Simulation summary

Calculations on CdPbO3 (cadmium lead oxide) (R-3) with r²SCAN (remark: without LO-TO splitting) yield a top zone-centre optical mode of 547 cm-1.
Calculations on intermetallic Ta4MoFe3 (Pmmm) with r²SCAN yield a Ta 5d electron count per atom (filled states) of 4.0, a centroid of the occupied Ta 5d PDOS (EF = 0) of -2.68 eV, a Mo 4d electron count per atom (filled states) of 5.5, a centroid of the occupied Mo 4d PDOS (EF = 0) of -2.45 eV, a Fe 3d electron count per atom (filled states) of 6.8 and a centroid of the occupied Fe 3d PDOS (EF = 0) of -2.14 eV.